First-principles data

According to PBEsol, hexagonal La₂O₃ (space group P-3m1) has a volume of the conventional unit cell (Z = 1) of 80.03 Å³.